Simulation summary

Task: estimate the PBEsol result for Ca3BN4 (P4/mmm, no. 123).
Answer: volume of the conventional unit cell (8 atoms) 110.9 Å³

Task: estimate the r²SCAN result for TiW (Pm-3m, no. 221).
Answer: volume of the unit cell (Z = 1) 31.83 Å³ and volume per atom 15.92 Å³

Q: What does HSE06 give for SrMgSb (I4/mmm, no. 139)?
A: The volume of the conventional unit cell is 355.4 Å³, the number of formula units Z is 4 and the volume per atom is 29.61 Å³.

Task: estimate the r²SCAN result for Fe2CoRh6 (Fmmm).
Answer: unit cell volume 477.0 Å³ and number of formula units Z 4

Task: estimate the r2SCAN+U result for La2MgVO6 (R-3).
Answer: cell volume (hexagonal axes) 357.3 Å³, number of formula units Z 3 and volume per atom 11.91 Å³

Task: estimate the LDA result for Hf3AlC2 (P-3m1, no. 164).
Answer: volume of the conventional unit cell (72 atoms) 1018 Å³ and volume per atom 14.14 Å³

Task: estimate the HSE06 result for V2SiO6 (P42/mnm, no. 136).
Answer: cell volume V 161.6 Å³ and number of formula units Z 2

Task: estimate the r2SCAN+U result for NiCrO4 (Cmcm).
Answer: unit cell volume (24 atoms) 277.2 Å³